DFT results

With r²SCAN, we obtain for C3 Sc2 Ta2 (C2/m, monoclinic) (remark: metallic, and in good metals electrons carry most of the heat) a bulk over shear modulus of 1.34, a longitudinal sound speed of 6.41 km/s, a transverse sound speed of 3.92 km/s, a mean sound speed of 4.33 km/s, a Debye temperature of 541 K and a minimum lattice thermal conductivity of 1.4 W/(m K).

Calculations on Ca5 La1 Mg6 (Immm, orthorhombic) with r²SCAN yield a unscreened plasma energy of free electrons of 3.29 eV, a lowest plasmon of 9.96 eV, a plasmonic quality −ε1/ε2 at 633 nm of 0.53, a sunlight absorbed by an opaque piece of 34 %, a daylight through a 10 nm film of 40 % and a width of hyperbolic range of 0.00 eV.

Calculations on holes in GaAlSb2 (P-4m2) with PBEsol on HSE06 bands+SOC yield a highest phonon energy of 41 meV.

With r2SCAN+rVV10, we obtain for Al2 Ba3 P4 (Pnma, orthorhombic) a mean Bader basin volume (Ba) of 27.7 Å³, a mean Bader basin volume (Al) of 6.5 Å³ and a mean Bader basin volume (P) of 36.7 Å³.